{"formula": "PtPdBr6", "sg": "R-3", "xc": "r2SCAN", "volume of the conventional unit cell (hexagonal axes) [Å³]": 615.5, "number of formula units Z": 3}
{"formula": "Ag3Al5", "sg": "Amm2", "xc": "EAM (force field)", "volume of the unit cell [Å³]": 266.7, "number of atoms in the cell": 16}
{"formula": "InAuTe2", "sg": "P-4m2", "xc": "PBEsol", "unit cell volume [Å³]": 130.6, "number of formula units Z": 1}
{"formula": "Sc6InN7", "sg": "R-3m", "xc": "PET-MAD-S 1.6 (machine-learned potential)", "unit cell volume (hexagonal axes, 42 atoms) [Å³]": 480.2}
{"formula": "Pd2Mg3", "sg": "P-3m1", "xc": "PET-MAD-S 1.6 (machine-learned potential)", "unit cell volume [Å³]": 93.19, "number of atoms in the cell": 5, "volume per atom [Å³]": 18.64}
{"formula": "CuYO3", "sg": "R-3c", "xc": "MACE-MPA-0 (machine-learned potential)", "cell volume (hexagonal axes) [Å³]": 330.9, "number of formula units Z": 6}
{"formula": "CoLiO2", "sg": "I-42d", "xc": "r2SCAN", "cell volume (Z = 4) [Å³]": 170.4}
{"formula": "CuPtMg4", "sg": "I422", "xc": "PET-MAD-S 1.6 (machine-learned potential)", "conventional cell volume (Z = 2) [Å³]": 218.0, "volume per atom [Å³]": 18.16}
{"formula": "InSb", "sg": "Pmmn", "xc": "LDA", "remark": "doubtful", "volume of the unit cell (4 atoms) [Å³]": 107.8, "volume per atom [Å³]": 26.94}
{"formula": "GaBr3", "sg": "P21/c", "xc": "r²SCAN+D4", "unit cell volume [Å³]": 522.4, "number of atoms in the cell": 16}
{"formula": "LiCuCdS2", "sg": "P3m1", "xc": "r2SCAN", "unit cell volume (Z = 1) [Å³]": 91.15, "volume per atom [Å³]": 18.23}
{"formula": "C16H11BrO", "sg": "P1", "xc": "r²SCAN+D3(BJ)", "unit cell volume (Z = 1) [Å³]": 296.4}
{"formula": "Sr3Ba", "sg": "Fm-3m", "xc": "MACE-MPA-0 (machine-learned potential)", "unit cell volume [Å³]": 899.9, "number of formula units Z": 4}
{"formula": "Hg4Zn6SeSTe8", "sg": "Cm", "xc": "r2SCAN", "unit cell volume [Å³]": 1188, "number of formula units Z": 2}
{"formula": "BaSc2ZrO6", "sg": "R32", "xc": "SevenNet-l3i5 (machine-learned potential)", "cell volume V (hexagonal axes) [Å³]": 407.8, "number of atoms in the cell": 30}
{"formula": "scheelite-type MoCaO4", "sg": "I41/a", "xc": "rVV10", "cell volume (Z = 4) [Å³]": 317.1, "volume per atom [Å³]": 13.21}
{"formula": "SnPb3Se4", "sg": "Cmmm", "xc": "GFN1-xTB (tight binding)", "cell volume [Å³]": 399.2, "number of atoms in the cell": 16, "volume per atom [Å³]": 24.95}
{"formula": "NiCoIr2O6", "sg": "Pmn21", "xc": "r²SCAN+U", "unit cell volume [Å³]": 428.8, "number of atoms in the cell": 40}
{"formula": "CrTi4Ge3", "sg": "I4/mcm", "xc": "PET-OMat-S (machine-learned potential)", "volume of the conventional unit cell (Z = 4) [Å³]": 486.3}
{"formula": "Bi12Fe4Ho", "sg": "Immm", "xc": "PBE", "unit cell volume (Z = 2) [Å³]": 903.4}
{"formula": "Ni2LuAs2", "sg": "I4/mmm", "xc": "r2SCAN", "unit cell volume (Z = 2) [Å³]": 154.3}
{"formula": "Tl2O", "sg": "R-3m", "xc": "optB86b-vdW", "volume of the unit cell (hexagonal axes) [Å³]": 417.6, "number of atoms in the cell": 18}
{"formula": "PdMoSe4", "sg": "P21/c", "xc": "HSE06", "remark": "doubtful: a missing or small moment may come from starting with too little spin, or none", "cell volume [Å³]": 230.4, "number of atoms in the cell": 12, "volume per atom [Å³]": 19.20}
{"formula": "TaSbO5", "sg": "Amm2", "xc": "PBE", "volume of the conventional unit cell [Å³]": 197.9, "number of atoms in the cell": 14, "volume per atom [Å³]": 14.14}